First-principles data

r2SCAN+rVV10 run on tetragonal CaCo2B2N (I4/mmm) finished: conventional cell volume = 122.7 Å³, number of formula units Z = 2
DFT-PBEsol run on hexagonal YNbN2 (P63/mmc) finished: conventional cell volume (Z = 2) = 95.20 Å³, volume per atom = 11.90 Å³
DFT-r2SCAN run on Ni2Ga3 (Cm) finished: conventional cell volume = 543.6 Å³, number of formula units Z = 8, volume per atom = 13.59 Å³
r2SCAN+rVV10 run on monoclinic Rb3GdBr6 (C2) finished: conventional cell volume = 862.8 Å³, number of formula units Z = 2, volume per atom = 43.14 Å³
DFT (LDA) run on tetragonal YScV2O8 (I-4m2) finished: conventional cell volume (Z = 2) = 287.9 Å³
DFT-r2SCAN run on monoclinic Y4MgS7 (C2/m) finished: conventional cell volume = 537.4 Å³, number of atoms in the cell = 24, volume per atom = 22.39 Å³
r2SCAN+rVV10 run on orthorhombic SrZnO2 (Pnma) finished: conventional cell volume (16 atoms) = 217.0 Å³
DFT (LDA) run on hexagonal YZnAs (P-6m2) finished: conventional cell volume (3 atoms) = 56.20 Å³
DFT-r2SCAN run on rhombohedral Pb3TiO6 (R3) finished: conventional cell volume (hexagonal axes) = 413.7 Å³, number of atoms in the cell = 30
PW91 run on cubic Na3As (Fm-3m) finished: conventional cell volume (16 atoms) = 370.1 Å³
PBEsol+D3(BJ) run on tetragonal MgHgS2 (P-4m2) finished: conventional cell volume = 93.10 Å³, number of formula units Z = 1, volume per atom = 23.27 Å³
DFT-r2SCAN run on wurtzite InP (P63mc) finished: conventional cell volume = 103.1 Å³, number of atoms in the cell = 4